Simulation summary

Formula	Symmetry	Theory	r2SCAN starting-point direct band gap [eV]
Cu2SbAsS4	P2_1/c, monoclinic	r2SCAN	0.89
Cu6SnWS8	F-43m	r2SCAN	0.77
Li2TlAlS4	I-42m, tetragonal	r2SCAN	1.88
Ga5P3Se2S	Pmm2, orthorhombic	r2SCAN	1.82
CsCd2Br5	Cmmm, orthorhombic	r2SCAN	2.08